Simulation summary

Q: What does r²SCAN+rVV10 give for the tetragonal Sn(100)/monoclinic NbSb2(20-1) interface?
A: The separation work is 1.25 J/m², the shortest interfacial contact distance is 2.93 Å and the V_CPD is -0.876 eV.

Task: estimate the r²SCAN with HSE06 band edges result for N on S's site in AgCuAl2S4 (space group I-42m) (remark: further charges may be stable).
Answer: (0/−) level relative to the valence band maximum 0.89 eV and (0/−) level's depth below the conduction band minimum 1.69 eV

Q: What does DFT-r2SCAN give for As2CuZr (space group I4/mmm)?
A: The Vzz(Zr) is 2.14 ×10²¹ V/m², the electric field gradient asymmetry η at the zirconium nucleus is 0.00, the Zr NQCC (absolute value) is 9.12 MHz, the frequency of the uppermost Zr NQR line is 2.73 MHz, the Vzz(Cu) is 0.42 ×10²¹ V/m² and the electric field gradient asymmetry η at the copper nucleus is 0.00.

Q: What does DFT-r2SCAN give for K2CdSn (space group Cmcm) (remark: may be too low, without LO-TO splitting)?
A: The max. phonon frequency is 192 cm-1.

Q: What does DFT-HSE06 give for O12Sc6W (space group R-3) (+2.4% (0001) biaxial strain, out-of-plane dimension fixed)?
A: The calculated minimum vertical band gap is 4.723 eV and the average in-plane stress (tensile positive) is 8.680 GPa.

Q: What does DFT-r2SCAN give for Al2GeLa5 (space group I4/mcm)?
A: The ρλ along the worst axis is 43.2 ×10⁻¹⁶ Ω m² and the current spin polarisation P is 15 %.

Task: estimate the DFT-r2SCAN result for a Ba2PdPt(100) slab (space group P2_1/m) (thickness t = 11.4 Å).
Answer: average nearest-neighbour interatomic distance 2.951 Å, film thickness measured between the outermost atomic centers 9.095 Å and minimum atomic pair distance r_min 2.809 Å

Q: What does DFT-r2SCAN give for S12Ti6V (space group C2/m)?
A: The average Bader volume per Ti atom is 8.9 Å^3, the average Bader volume per V atom is 10.4 Å^3 and the average Bader volume per S atom is 24.3 Å^3.

Q: What does DFT-r2SCAN give for AuEr (space group Cmcm)?
A: The plasma energy ħω_p is 4.05 eV, the Fermi velocity vF (rms) is 4.74 ×10⁵ m/s, the ρλ is 15.2 ×10⁻¹⁶ Ω m², the minimum plasma frequency is 3.75 eV, the maximum plasma energy ħω_p is 4.29 eV and the resistivity × MFP along the best axis is 13.8 ×10⁻¹⁶ Ω m².

Task: estimate the r²SCAN+rVV10 shifted to the HSE06 gap result for SnH4 (tin tetrahydride) (space group C2/c).
Answer: E_onset (direct absorption, α = 1/μm) 6.34 eV, calculated absorption onset energy minus bandgap 0.50 eV, E_onset (direct absorption, α = 10/μm) 6.77 eV, direct contribution to the absorption coefficient at 589 nm 0.00 per μm and ideal PCE at 0.5 μm absorber thickness (direct transitions only) 0.0 %

Task: estimate the r²SCAN+rVV10 result for La3ScTe6Y2 (space group C2/m).
Answer: stiffness matrix element C44 69.6 GPa, stiffness matrix element C55 19.4 GPa, stiffness matrix element C66 14.8 GPa, stiffness matrix element C15 25.9 GPa, stiffness matrix element C25 -15.6 GPa and stiffness matrix element C35 -12.1 GPa

Q: What does r²SCAN+rVV10 give for Tl2CdSnBr6 (space group R3)?
A: The energy separation between the two highest valence bands is 0.95 eV.

Task: estimate the DFT-HSE06 result for ScYPt2 (space group P4/mmm).
Answer: density of states within about 0.2 eV of the Fermi energy 0.454 states/eV per atom and mean magnitude of the group velocity on the Fermi surface 8.039 10⁵ m/s

As measured, Fe (Im-3m) at ambient pressure has a transverse speed of sound of 3200 m/s. As measured, Fe (phase not stated) at ambient pressure has a longitudinal speed of sound of 5950 m/s (polycrystal, 293 K, isotropic, unbounded solid) and a Debye temperature of 470 K (low-temperature limit, approximate).
Q: What does PET-OMAD-S (machine-learned potential) give for Fe (iron) (space group Fm-3m) (pressure: 2.5 GPa)?
A: The aggregate compressional wave velocity VP is 7.864 km s⁻¹, the polycrystalline shear wave velocity is 4.638 km s⁻¹ and the elastic-constant Debye temperature TD is 715.5 K.

Q: What does r²SCAN+rVV10 with HSE06 band edges give for the Li_Cd defect in Cd3MgTe4 (space group Amm2) (4e Wyckoff site, (x, y, z) = (0.5, 0.25, 0.25))?
A: The (0/−) level relative to the valence band maximum is 0.07 eV and the (0/−) level's depth below the conduction band minimum is 1.85 eV.

Q: What does DFT-r2SCAN give for the (001) surface of FePd6Au (space group P4/mmm)?
A: The surface energy per unit area is 1.49 J/m².

Task: estimate the DFT-HSE06 result for CaFe3O5 (space group Cmcm).
Answer: calculated energy band gap 1.93 eV

Task: estimate the DFT-r2SCAN result for GdO9Ta3 (space group C2/m).
Answer: Néel temperature 0.62 K, magnetic transition temperature from mean-field theory (MFT) 2.0 K, Curie–Weiss temperature -2.1 K, magnon band width 0.15 meV, highest magnon speed 0.084 km s⁻¹ and magnon velocity (minimum) 0.02 km s⁻¹

Q: What does DFT-HSE06 give for the (100) surface of CoPdSi (space group P4/nmm) (3.5 Å film)?
A: The WF is 4.57 eV.

Task: estimate the r²SCAN+U+rVV10 shifted to the HSE06 gap result for BiMnO2Cl (space group P21/m).
Answer: long-wavelength index of refraction 2.09, high-frequency dielectric constant 4.36, refractive index at a wavelength of 589 nm 2.15, birefringence in the long-wavelength limit 0.081, birefringence at a wavelength of 589 nm 0.093 and reciprocal dispersive power 24

Q: What does r²SCAN+rVV10 give for ThCl2 (thorium dichloride) (space group P6_3/mmc)?
A: The density ρ is 6.14 g/cm^3, the formation energy ΔEcp relative to the most competing phases is 69 meV per atom and the cohesive energy of the solid is 5.08 eV per atom.

Q: What does DFT-HSE06 give for diffusion of interstitial aluminum in Si2N2O (disilicon dinitride oxide) (space group Cmc2_1) (orthorhombic, q=+1)?
A: The migration barrier along [0 0 1] is 0.57 eV.

Q: What does r²SCAN+rVV10 give for the tetragonal MoO2(101)/rhombohedral GeSb2Te4(0001) interface?
A: The shortest interfacial contact distance is 2.80 Å.

Task: estimate the DFT-r2SCAN result for Mg2PtSnSr (space group I4mm).
Answer: width of the hyperbolic frequency range 0.00 eV and mean ε2 over 800–2500 nm (interband only, no Drude term) 21

Task: estimate the r²SCAN+rVV10 result for CuTe (copper(II) telluride) (space group P4/nmm).
Answer: light transmittance τv of a 10 nm layer 78 %, width of the hyperbolic frequency range 0.03 eV and mean ε2 over 800–2500 nm (interband only, no Drude term) 20

Task: estimate the DFT-r2SCAN result for CaP2Zn2 (space group P-3m1).
Answer: dω_max/dP 4.8 cm-1/GPa, Grüneisen constant of the highest-frequency vibration 1.17, smallest Gruneisen parameter of phonon modes at 50 cm-1 and above 1.0 and volumetric elastic modulus 74 GPa

Q: What does r²SCAN+rVV10 give for non-crystalline Zn24.8Sn11.1In6.8O57.3 (remark: a learned potential made the glass; this method failed its lab check; its conductivities tend to be low)?
A: The κ at 300 K in the Allen-Feldman model is 0.786 W/mK and the thermal diffusivity at 300 K is 0.302 mm²/s.

Task: estimate the r²SCAN+rVV10 result for CrRb2S4V (space group C2/c).
Answer: VB1–VB2 splitting in the spin channel of the VBM 0.00 eV

Q: What does DFT-HSE06 give for Al2Ga4O9 (space group P-3c1)?
A: The electron complexity factor (HSE06) is 1, the smallest principal electron effective mass (HSE06) is 0.31 m0, the me* (HSE06, heaviest direction) is 0.33 m0, the minimum vertical separation between the two lowest conduction bands near the CBM (HSE06) is 1.17 eV, the assured electron complexity factor (HSE06) is 1 and the assured electron DOS mass mde calculated with the HSE06 hybrid functional is 0.31 m0.

Task: estimate the r²SCAN+rVV10 result for the Mössbauer hyperfine parameters of 237Np in NpRb3S6Sr2 (space group C2/m).
Answer: Np isomer shift relative to NpAl2 -19 mm/s

Q: What does r²SCAN with HSE06 band edges give for the Al_C defect in SiC (silicon carbide) (space group P3m1) (Wyckoff 1c, x = 2/3, y = 1/3, z = 0.95)?
A: The (+/0) level relative to the valence band maximum is 1.44 eV and the (+/0) level's depth below the conduction band minimum is 1.19 eV.

Q: What does DFT-r2SCAN give for Au4Ba3Pd4 (space group I-43m)?
A: The plasma energy ħω_p is 1.46 eV, the Fermi velocity vF (rms) is 3.70 ×10⁵ m/s and the ρλ is 101 ×10⁻¹⁶ Ω m².